DFT results

Ba2Sc2(B2O5)(BO3)2 (C2/c), interstitial O, in the growth that favours it most by r2SCAN with HSE06 band edges (remark: further charges may be stable) → formation energy with Fermi level at valence band top (charge 0) 2.43 eV, formation energy with Fermi level at valence band top (charge -1) 5.07 eV, formation energy with Fermi level at valence band top (charge -2) 6.97 eV
Ba$_{2}$Ir$_{4}$Sn$_{5}$ (Cmcm) by r2SCAN → volume 24.4 Å³/atom
CdPaPuO6 (P42nm) by r2SCAN+U → energy above hull 86 meV/atom, density 8.48 g/cm³
Bi$_{2}$Se$_{3}$ monolayer contacted by Ti(0001) by r2SCAN+rVV10 (remark: the sheet didn't stay whole) → unrelaxed work of separation 5.364 J/m², spacing 1.84 Å, work function of the contact 4.464 eV, change of vacuum level on adding the sheet 0.455 eV
CuCrSe$_{2}$ (R3m) by r2SCAN → distance to the next valence band of its spin 0.00 eV
Mg2ZnF6 (Pnnm), at 600 K by r2SCAN → lattice thermal conductivity 3.5 W/(m K), isotopically pure lattice thermal conductivity 3.5 W/(m K), lattice thermal conductivity in 100 nm grains 3.0 W/(m K), lattice thermal diffusivity 1.0 mm²/s, isochoric heat capacity 3.42 MJ/(m³ K), heat capacity weighted anharmonic linewidth percent of frequency 4.9
C3H10N2O2 (Pna21) by r2SCAN+rVV10 shifted to the HSE06 gap → refractive index at long wavelengths 1.52, electronic permittivity 2.30, refractive index at 589 nm 1.53, birefringence at long wavelengths 0.091, birefringence at 589 nm 0.096, Abbe number 62
Na3Cd2Cl7 (Cmc21) by HSE06 → computed band gap 4.56 eV
V$_{5}$S$_{8}$ (P$\bar{1}$) by r2SCAN → states at the Fermi level per eV per atom of its element (V 3d) 0.51, states at the Fermi level per eV per atom of its element (S 3p) 0.13
BaNb2O6 (C2/m) by WC (remark: doubtful: it includes the strain energy of another functional's geometry) → formation energy -2.89 eV/atom
diamond cubic Si (Fd-3m), Al on Si's site next to Se on Si's site by HSE06 (remark: shallow levels aren't counted) → highest stable charge 1 e, lowest stable charge 0 e
ZrCo2P2 (P-3m1), (11-20) surface, 7.3 Å film by HSE06 (remark: doubtful: it includes the strain energy of another functional's geometry) → surface energy 2.01 J/m2
KBiGeS$_{3}$ (P2$_{1}$/m) by HSE06 → computed least direct gap 1.78 eV, computed band gap with spin-orbit coupling 1.26 eV, computed least direct gap with spin-orbit coupling 1.51 eV
CuZnTe$_{2}$ (I$\bar{4}$2d) by r2SCAN+rVV10 → mean Bader basin volume (Cu) 16.4 Å³, mean Bader basin volume (Zn) 16.8 Å³, mean Bader basin volume (Te) 35.8 Å³
rock-salt CrC, ε$_{biax}$ = +0.8% in the (110) plane by HSE06 → computed band gap 0.00 eV
YNi4CuSn2 (R-3m) by r2SCAN → shear modulus 38.2 GPa, Young's modulus 104 GPa, Poisson ratio 0.36, density 8.31 g/cm³, hydrostatic bulk modulus 114 GPa, universal anisotropy index 1.1
ordered Mg$_{0.25}$Cd$_{0.75}$Se (P$\bar{4}$3m) by r2SCAN and r2SCAN+rVV10 (remark: signs depend on the cell's orientation) → electrons' part of the Pockels coefficient (r41) -2.37 pm/V
MgPd$_{2}$ (Pnma) by r2SCAN → resistivity rise at 300 K 0.36 % per K, resistivity at 77 K 0.85 μΩ cm, resistivity of 8nm wire along best of three axes at 300 K 15 μΩ cm, current weighted mean free path at 300 K 39 nm, Drude lifetime at 300 K 46 fs, electronic thermal conductivity by Wiedemann Franz at 300 K 150 W/(m K)
Sc3IrC4 (C2/m), (110) surface by r2SCAN → surface energy 1.60 J/m2
Ba2PaVO6 (Fm-3m) by r2SCAN → energy above hull 0.0 meV/atom, cohesive energy 6.56 eV/atom, density 7.30 g/cm³, formation energy with spin-orbit coupling -3.360 eV/atom
Ba2Ag4InGe3 (P-4m2), on the lattice of Ba2Ag4InSn3 by PBEsol → elastic constant C33 53.97 GPa, elastic constant C44 23.04 GPa, Poisson's ratio (Hill average) 0.265, longitudinal speed of sound in a polycrystal 2.994 km/s, transverse speed of sound in a polycrystal 1.693 km/s, elastic Debye temperature 189.8 K
NaAu$_{3}$ZrSe$_{2}$S$_{2}$ (Cmm2) by LDA → volume 23.7 Å³/atom
Cs$_{2}$SrCeSe$_{4}$ (P2/m) by r2SCAN+rVV10 shifted to the HSE06 gap → refractive index at 589 nm (at 39° from c) 2.34, refractive index at 589 nm (along b) 2.71, refractive index at 589 nm (at 22° from a) 2.74
Tb3ReO7 (Amm2) by r2SCAN (remark: The state that began with all its spins parallel lies 131 meV per spin above this order in r2SCAN, which is far more than in the model. So its spins don't follow the model, and none of these values can be relied on) → mean spins with what they induce (Re) 1.86 μB